Q: What does r²SCAN give for orthorhombic Mg3Ga4Al4 (Immm, no. 71)?
A: The Drude plasma energy ħΩ_p is 5.67 eV, the vF,rms is 8.59 ×10⁵ m/s, the ρλ is 13.9 ×10⁻¹⁶ Ω m², the minimum plasma frequency is 4.95 eV, the ħω_p (max) is 6.45 eV and the product of resistivity and electron mean free path along the most favourable axis is 11.1 ×10⁻¹⁶ Ω m².

Task: estimate the r²SCAN result for rhombohedral SrIr2PdGa4 (R-3m, no. 166).
Answer: Drude plasma energy ħΩ_p 4.70 eV, vF,rms 6.55 ×10⁵ m/s, ρλ 16.9 ×10⁻¹⁶ Ω m², minimum plasma frequency 2.01 eV, ħω_p (max) 5.58 eV and product of resistivity and electron mean free path along the most favourable axis 12.7 ×10⁻¹⁶ Ω m²

Task: estimate the r²SCAN result for orthorhombic ZnIn14Ga (Cmmm, no. 65).
Answer: Drude plasma energy ħΩ_p 8.89 eV, vF,rms 13.9 ×10⁵ m/s, ρλ 9.07 ×10⁻¹⁶ Ω m², minimum plasma frequency 8.51 eV, ħω_p (max) 9.33 eV and product of resistivity and electron mean free path along the most favourable axis 8.26 ×10⁻¹⁶ Ω m²

Q: What does r²SCAN give for tetragonal SrPd2B2C (I4/mmm, no. 139)?
A: The Drude plasma energy ħΩ_p is 3.78 eV, the vF,rms is 5.36 ×10⁵ m/s, the ρλ is 21.2 ×10⁻¹⁶ Ω m², the minimum plasma frequency is 3.66 eV, the ħω_p (max) is 3.83 eV and the product of resistivity and electron mean free path along the most favourable axis is 19.2 ×10⁻¹⁶ Ω m².

Task: estimate the r²SCAN result for cubic MgRhAuZn (F-43m, no. 216).
Answer: Drude plasma energy ħΩ_p 6.42 eV, vF,rms 6.45 ×10⁵ m/s and ρλ 8.91 ×10⁻¹⁶ Ω m²

Q: What does r²SCAN give for tetragonal Ta4Ru5Zn (P4/mmm, no. 123)?
A: The Drude plasma energy ħΩ_p is 3.75 eV, the vF,rms is 3.64 ×10⁵ m/s, the ρλ is 14.5 ×10⁻¹⁶ Ω m², the minimum plasma frequency is 0.98 eV, the ħω_p (max) is 4.54 eV and the product of resistivity and electron mean free path along the most favourable axis is 9.99 ×10⁻¹⁶ Ω m².

Q: What does r²SCAN give for hexagonal Mg6ZnIn (P-6m2, no. 187)?
A: The Drude plasma energy ħΩ_p is 6.13 eV, the vF,rms is 9.63 ×10⁵ m/s, the ρλ is 13.4 ×10⁻¹⁶ Ω m², the minimum plasma frequency is 5.88 eV, the ħω_p (max) is 6.25 eV and the product of resistivity and electron mean free path along the most favourable axis is 13.0 ×10⁻¹⁶ Ω m².

Q: What does r²SCAN give for monoclinic IrGa (C2/m, no. 12)?
A: The Drude plasma energy ħΩ_p is 4.77 eV, the vF,rms is 7.45 ×10⁵ m/s, the ρλ is 16.8 ×10⁻¹⁶ Ω m², the minimum plasma frequency is 3.10 eV, the ħω_p (max) is 5.59 eV and the product of resistivity and electron mean free path along the most favourable axis is 11.9 ×10⁻¹⁶ Ω m².

Task: estimate the r²SCAN result for La2PdCu (Amm2).
Answer: Drude plasma energy ħΩ_p 3.93 eV, vF,rms 3.94 ×10⁵ m/s, ρλ 13.4 ×10⁻¹⁶ Ω m², minimum plasma frequency 3.48 eV, ħω_p (max) 4.35 eV and product of resistivity and electron mean free path along the most favourable axis 10.7 ×10⁻¹⁶ Ω m²

Task: estimate the r²SCAN result for tetragonal MnSn2 (manganese distannide) (I4/mcm, no. 140).
Answer: Drude plasma energy ħΩ_p 3.93 eV, vF,rms 5.81 ×10⁵ m/s, ρλ 19.7 ×10⁻¹⁶ Ω m², minimum plasma frequency 2.84 eV, ħω_p (max) 4.37 eV and product of resistivity and electron mean free path along the most favourable axis 15.7 ×10⁻¹⁶ Ω m²

Task: estimate the r²SCAN result for monoclinic Ca2LaPt2 (P2_1/m, no. 11).
Answer: Drude plasma energy ħΩ_p 2.67 eV, vF,rms 3.99 ×10⁵ m/s, ρλ 29.3 ×10⁻¹⁶ Ω m², minimum plasma frequency 2.34 eV, ħω_p (max) 2.99 eV and product of resistivity and electron mean free path along the most favourable axis 24.2 ×10⁻¹⁶ Ω m²

Task: estimate the r²SCAN result for orthorhombic Ca2Ni3 (Cmce, no. 64).
Answer: Drude plasma energy ħΩ_p 2.78 eV, vF,rms 3.29 ×10⁵ m/s, ρλ 22.5 ×10⁻¹⁶ Ω m², minimum plasma frequency 1.99 eV, ħω_p (max) 3.50 eV and product of resistivity and electron mean free path along the most favourable axis 15.2 ×10⁻¹⁶ Ω m²

Task: estimate the r²SCAN result for tetragonal YVMnSi2 (I-4m2, no. 119).
Answer: Drude plasma energy ħΩ_p 2.25 eV, vF,rms 2.58 ×10⁵ m/s, ρλ 28.9 ×10⁻¹⁶ Ω m², minimum plasma frequency 2.22 eV, ħω_p (max) 2.26 eV and product of resistivity and electron mean free path along the most favourable axis 28.3 ×10⁻¹⁶ Ω m²

Task: estimate the r²SCAN result for orthorhombic Au4In3Ga4 (Immm, no. 71).
Answer: Drude plasma energy ħΩ_p 6.23 eV, vF,rms 9.54 ×10⁵ m/s, ρλ 12.8 ×10⁻¹⁶ Ω m², minimum plasma frequency 5.40 eV, ħω_p (max) 6.78 eV and product of resistivity and electron mean free path along the most favourable axis 11.0 ×10⁻¹⁶ Ω m²

Q: What does r²SCAN give for hexagonal Mg3RhIr2In3 (P-62m, no. 189)?
A: The Drude plasma energy ħΩ_p is 5.26 eV, the vF,rms is 7.12 ×10⁵ m/s, the ρλ is 13.3 ×10⁻¹⁶ Ω m², the minimum plasma frequency is 3.82 eV, the ħω_p (max) is 5.85 eV and the product of resistivity and electron mean free path along the most favourable axis is 11.3 ×10⁻¹⁶ Ω m².

Q: What does r²SCAN give for monoclinic Sr4Ir2Ga3 (C2/m, no. 12)?
A: The Drude plasma energy ħΩ_p is 2.90 eV, the vF,rms is 4.14 ×10⁵ m/s, the ρλ is 26.2 ×10⁻¹⁶ Ω m², the minimum plasma frequency is 2.13 eV, the ħω_p (max) is 3.67 eV and the product of resistivity and electron mean free path along the most favourable axis is 16.9 ×10⁻¹⁶ Ω m².

Task: estimate the r²SCAN result for rhombohedral ScZrNi2Sn2 (R3m, no. 160).
Answer: Drude plasma energy ħΩ_p 2.61 eV, vF,rms 2.97 ×10⁵ m/s, ρλ 23.0 ×10⁻¹⁶ Ω m², minimum plasma frequency 2.23 eV, ħω_p (max) 2.78 eV and product of resistivity and electron mean free path along the most favourable axis 19.9 ×10⁻¹⁶ Ω m²

Q: What does r²SCAN give for cubic LaYCuZn (F-43m, no. 216)?
A: The Drude plasma energy ħΩ_p is 4.09 eV, the vF,rms is 4.90 ×10⁵ m/s and the ρλ is 14.8 ×10⁻¹⁶ Ω m².

Q: What does r2SCAN+rVV10 give for monoclinic La3OsCl3 (P2_1/m, no. 11)?
A: The Drude plasma energy ħΩ_p is 0.63 eV, the vF,rms is 2.27 ×10⁵ m/s, the ρλ is 310 ×10⁻¹⁶ Ω m², the minimum plasma frequency is 0.22 eV, the ħω_p (max) is 1.03 eV and the product of resistivity and electron mean free path along the most favourable axis is 123 ×10⁻¹⁶ Ω m².

Q: What does r²SCAN give for cubic Ti3Sb?
A: The Drude plasma energy ħΩ_p is 2.90 eV, the vF,rms is 3.18 ×10⁵ m/s, the ρλ is 19.6 ×10⁻¹⁶ Ω m² and the spin polarization P of the electric current is 15 %.

Q: What does r²SCAN give for tetragonal ScNi2Pd (P4/mmm, no. 123)?
A: The Drude plasma energy ħΩ_p is 4.19 eV, the vF,rms is 3.29 ×10⁵ m/s, the ρλ is 11.9 ×10⁻¹⁶ Ω m², the minimum plasma frequency is 4.18 eV, the ħω_p (max) is 4.21 eV and the product of resistivity and electron mean free path along the most favourable axis is 11.5 ×10⁻¹⁶ Ω m².

Q: What does r²SCAN give for orthorhombic YAu (Cmcm, no. 63)?
A: The Drude plasma energy ħΩ_p is 3.79 eV, the vF,rms is 4.36 ×10⁵ m/s, the ρλ is 15.9 ×10⁻¹⁶ Ω m², the minimum plasma frequency is 3.45 eV, the ħω_p (max) is 4.12 eV and the product of resistivity and electron mean free path along the most favourable axis is 13.9 ×10⁻¹⁶ Ω m².

Q: What does r²SCAN give for CaYAgAu (F-43m)?
A: The Drude plasma energy ħΩ_p is 5.64 eV, the vF,rms is 6.44 ×10⁵ m/s and the ρλ is 10.5 ×10⁻¹⁶ Ω m².

Task: estimate the r²SCAN result for Mg2Pt3Cu2 (Cmmm).
Answer: Drude plasma energy ħΩ_p 5.73 eV, vF,rms 7.69 ×10⁵ m/s, ρλ 12.2 ×10⁻¹⁶ Ω m², minimum plasma frequency 5.17 eV, ħω_p (max) 6.05 eV and product of resistivity and electron mean free path along the most favourable axis 10.3 ×10⁻¹⁶ Ω m²

Q: What does r²SCAN give for rhombohedral Ti3Al2 (R-3m, no. 166)?
A: The Drude plasma energy ħΩ_p is 2.88 eV, the vF,rms is 3.22 ×10⁵ m/s, the ρλ is 20.5 ×10⁻¹⁶ Ω m², the minimum plasma frequency is 2.79 eV, the ħω_p (max) is 3.05 eV and the product of resistivity and electron mean free path along the most favourable axis is 18.3 ×10⁻¹⁶ Ω m².

Q: What does r²SCAN give for orthorhombic HfCo6Ga6 (Immm, no. 71)?
A: The Drude plasma energy ħΩ_p is 1.29 eV, the vF,rms is 1.98 ×10⁵ m/s, the ρλ is 65.0 ×10⁻¹⁶ Ω m², the minimum plasma frequency is 0.94 eV, the ħω_p (max) is 1.67 eV and the product of resistivity and electron mean free path along the most favourable axis is 39.5 ×10⁻¹⁶ Ω m².

Q: What does r²SCAN give for rhombohedral BaCa2MgAg4 (R-3m, no. 166)?
A: The Drude plasma energy ħΩ_p is 3.79 eV, the vF,rms is 5.11 ×10⁵ m/s, the ρλ is 18.6 ×10⁻¹⁶ Ω m², the minimum plasma frequency is 3.48 eV, the ħω_p (max) is 3.94 eV and the product of resistivity and electron mean free path along the most favourable axis is 17.2 ×10⁻¹⁶ Ω m².

Q: What does r²SCAN give for monoclinic La5Pd2O12 (C2/m, no. 12)?
A: The Drude plasma energy ħΩ_p is 0.73 eV, the vF,rms is 0.91 ×10⁵ m/s, the ρλ is 90.9 ×10⁻¹⁶ Ω m², the minimum plasma frequency is 0.48 eV, the ħω_p (max) is 0.91 eV and the product of resistivity and electron mean free path along the most favourable axis is 62.1 ×10⁻¹⁶ Ω m².

Q: What does r²SCAN give for tetragonal NbAgAu2 (P4/mmm, no. 123)?
A: The Drude plasma energy ħΩ_p is 6.20 eV, the vF,rms is 6.57 ×10⁵ m/s, the ρλ is 8.97 ×10⁻¹⁶ Ω m², the minimum plasma frequency is 4.71 eV, the ħω_p (max) is 6.82 eV and the product of resistivity and electron mean free path along the most favourable axis is 7.60 ×10⁻¹⁶ Ω m².

Q: What does r²SCAN give for orthorhombic Ca2NiPtP2 (Pmc2_1, no. 26)?
A: The Drude plasma energy ħΩ_p is 1.05 eV, the vF,rms is 2.77 ×10⁵ m/s, the ρλ is 130 ×10⁻¹⁶ Ω m², the minimum plasma frequency is 0.67 eV, the ħω_p (max) is 1.31 eV and the product of resistivity and electron mean free path along the most favourable axis is 93.2 ×10⁻¹⁶ Ω m².

Task: estimate the r²SCAN result for orthorhombic Co13Zn3 (Amm2, no. 38).
Answer: Drude plasma energy ħΩ_p 5.55 eV, vF,rms 4.33 ×10⁵ m/s, ρλ 11.4 ×10⁻¹⁶ Ω m², minimum plasma frequency 5.48 eV, ħω_p (max) 5.62 eV and product of resistivity and electron mean free path along the most favourable axis 9.67 ×10⁻¹⁶ Ω m²

Q: What does r²SCAN give for monoclinic Fe2PdPt8 (C2/m, no. 12)?
A: The Drude plasma energy ħΩ_p is 3.89 eV, the vF,rms is 3.42 ×10⁵ m/s, the ρλ is 13.1 ×10⁻¹⁶ Ω m², the minimum plasma frequency is 3.43 eV, the ħω_p (max) is 4.16 eV and the product of resistivity and electron mean free path along the most favourable axis is 10.6 ×10⁻¹⁶ Ω m².